Computed values

formula & symmetry & case & theory & remark & result \\
\hline
Pd2ZrSi & Cmcm & - & DFT-r2SCAN & - & states at the Fermi level per eV per atom of its element (Pd 4d) 0.32; states at the Fermi level per eV per atom of its element (Zr 4d) 0.97; states at the Fermi level per eV per atom of its element (Si 3p) 0.46 \\
CuRh3Y2 & R-3m & - & DFT-r2SCAN & - & interband ε2 (0.5 eV) 66; interband ε2 (0.75 eV) 59; interband ε2 (1 eV) 45; interband ε2 (1.25 eV) 41; interband ε2 (1.5 eV) 31; interband ε2 (2 eV) 21 \\
VIrO3 & P-31m & - & r2SCAN+U & the magnetic order is undecided & largest atomic moment 0.84 μB; magnetisation 0.12 T; size of the spin polarisation at Fermi level 71 % \\
melt-quenched amorphous Hf18.4Si8.3Al8O65.3 & - & - & r2SCAN+rVV10 & a learned potential made the glass & harmonic heat capacity (100 K) 0.139 J/(g K); harmonic heat capacity (150 K) 0.214 J/(g K); harmonic heat capacity (200 K) 0.275 J/(g K); harmonic heat capacity (250 K) 0.324 J/(g K); harmonic heat capacity (300 K) 0.362 J/(g K); harmonic heat capacity (400 K) 0.414 J/(g K) \\
GaPt7Pd2Sb2 & Cmmm & - & DFT-r2SCAN & - & permittivity at 633 nm (ε1) -3.1; permittivity at 633 nm (ε2) 33 \\
TiZnRb2S4 & Fddd & - & r2SCAN+rVV10 & - & electron mass (along a) 1.3 m_e; electron mass (along c) 3.3 m_e; electron mass (along b) 5.6 m_e \\
SnGaBa2As & P21/m & - & HSE06+SOC & - & undoped Seebeck coefficient (third, 600 K) -72 μV/K; undoped Seebeck coefficient (third, 900 K) -95 μV/K \\
IrAuF6 & P-1 & - & DFT-r2SCAN & - & site moments (Au) 0.48 μB; site moments (Ir) 0.60 μB \\
LaScS2 & R-3m & - & DFT-r2SCAN & - & colour CIELAB (L*) 73; colour CIELAB (a*) 12; colour CIELAB (b*) 47; colour CIELAB (C*) 48 \\
Ca2Rh2Sb & C2/c & - & DFT-r2SCAN & - & mean Bader charge (Ca) 1.36 e; mean Bader charge (Rh) -1.17 e; mean Bader charge (Sb) -0.38 e \\
MnCdSe2 & Pmm2 & - & DFT (LDA) & not the ground state; doubtful: it includes the strain energy of another functional's geometry & formation energy -0.20 eV per atom \\
Ag3ScCa2 & P4/mmm & - & r2SCAN+D3(BJ)-ATM & - & volume 22.7 Å³ per atom \\
V6HfP4 & P-6m2 & - & DFT-r2SCAN & - & magnetic moment 0.21 μB per atom \\
RhInO3 perovskite & - & - & DFT-r2SCAN & - & electron density of states mass 0.62 m_e; effective density of conduction states at 300 K 1.2e+19 per cm³; distance to the next conduction band 0.25 eV; hole mass 2.4 m_e; hole density of states mass 2.7 m_e; effective density of valence states at 300 K 1.1e+20 per cm³ \\
KNa4F5 & C2/m & - & DFT-r2SCAN & - & electron effective mass 0.57 electron masses \\
SiSn & P-6m2 & - & DFT-r2SCAN & - & lowest optical phonon at the zone centre (negative if imaginary) 50.83 cm⁻¹; mean lattice thermal conductivity at 300 K 59.62 W/(m K); lattice thermal conductivity across the c axis at 300 K 64.73 W/(m K); lattice thermal conductivity along the c axis at 300 K 49.40 W/(m K); mean lattice thermal conductivity at 300 K with a single isotope of each element 69.89 W/(m K) \\
MgHf2Zr2 & C2/c & - & DFT-r2SCAN & - & unscreened plasma energy of free electrons 2.28 eV; least unscreened plasma energy over polarisations 2.14 eV; lowest plasmon 15.74 eV; sunlight absorbed by an opaque piece 40 %; daylight through a 10 nm film 20 %; width of hyperbolic range 0.00 eV \\
Pt3RuNb4 & Pmmm & - & DFT-r2SCAN & - & interband ε2 (3 eV) 20; interband ε2 (5 eV) 14 \\
Ga2Pd2MgSc & P-3m1 & - & DFT-r2SCAN & - & field gradient Vzz (Sc) -1.27 ×10²¹ V/m²; field gradient's asymmetry (Sc) 0.00; quadrupole coupling size (Sc) 6.75 MHz; highest NQR line (Sc) 1.45 MHz; field gradient Vzz (Mg) -0.43 ×10²¹ V/m²; field gradient's asymmetry (Mg) 0.00 \\
AlZn4Sr5 & P4/mmm & - & DFT-r2SCAN & - & interband ε2 (0.5 eV) 63; interband ε2 (0.75 eV) 41; interband ε2 (1 eV) 18; interband ε2 (1.25 eV) 11; interband ε2 (1.5 eV) 11; interband ε2 (2 eV) 13 \\
Au6AgMg5 & Immm & - & DFT-r2SCAN & - & unscreened plasma energy of free electrons 7.68 eV; least unscreened plasma energy over polarisations 7.38 eV; plasmonic quality −ε1/ε2 at 633 nm 1.8; sunlight absorbed by an opaque piece 15 %; daylight through a 10 nm film 25 %; width of hyperbolic range 0.00 eV \\
Sn2BaTe3 & C2/c & - & r2SCAN+SOC & - & valence spin splitting 0.00 meV; valence spin splitting coefficient α 0.00 eV Å; conduction spin splitting 0.00 meV; conduction spin splitting coefficient α 0.00 eV Å \\
AgNa2As(001) & Cmcm & terminated by half a plane of Na2As, with Ag beneath, from the bulk band edges & DFT-HSE06 & - & surface electron affinity 2.49 eV \\
PdNi2Sc9 & Immm & - & HSE12s & - & volume 20.9 Å³ per atom \\